First-principles data

monoclinic LiSb(BO3)2 (P21/c) by DFT (r2SCAN) -> hole effective mass at 6 degrees from the direction perpendicular to the ab plane 2.8 mₑ, m*h,b 12 mₑ, effective hole mass along a direction 6° from the a axis 12 mₑ
orthorhombic Sr6Au2S (Pnnm) by DFT (r2SCAN) -> DOS at the Fermi level (SOC included) 0.52 per eV per atom
cubic ZrV4W (F-43m) by DFT (r2SCAN) -> density of electronic states at εF 1.55 per eV per atom
Ga0.875In0.125N/Al0.6875In0.3125N, (0001) orientation, at the in-plane lattice constant of GaN by HSE06 + SOC (remark: this method failed a lab check: barrier for holes) -> VBO (Ga0.875In0.125N − Al0.6875In0.3125N) 0.0164 eV
tetragonal BaSr2CaSb2O (I4mm), mobile holes (h⁺) by r²SCAN + SOC (remark: The undoped crystal's own electrons and holes change the coefficient by 10 μV/K or more up to 10¹⁸ per cm³ at 900 K, and the second set's often at heavier doping and lower temperature too. Those values hang on the gap, and on giving electrons and holes the same relaxation time. r2SCAN usually makes a gap too narrow. HSE06 gives these bands a gap of 1.27 eV) -> 300 K Seebeck coefficient when doped to 1e+18 carriers per cubic centimeter 427 μV K⁻¹, 300 K Seebeck coefficient when doped to 1e+19 carriers per cubic centimeter 235 μV K⁻¹, 300 K Seebeck coefficient when doped to 1e+20 carriers per cubic centimeter 76 μV K⁻¹, 300 K Seebeck coefficient when doped to 1e+21 carriers per cubic centimeter 25 μV K⁻¹
monoclinic C10H8Ag3ClN2O4S2 (C2/c) by r²SCAN+rVV10 -> principal component of the electric field gradient at the nitrogen site -6.23 ×10²¹ V/m², ηQ(N) 0.09, N NQCC (absolute value) 3.08 MHz, frequency of the uppermost N NQR line 2.38 MHz, principal component of the electric field gradient at the sulfur site 16.4 ×10²¹ V/m², ηQ(S) 0.25
Ti3PO2 (P-3m1) by hybrid DFT (HSE06) -> calculated E_gap 0.00 eV
orthorhombic MgCu5Zn7 (Imm2) by DFT (r2SCAN) -> CIELAB lightness 91, CIELAB a* -1, CIE b* 4, CIELAB chroma 4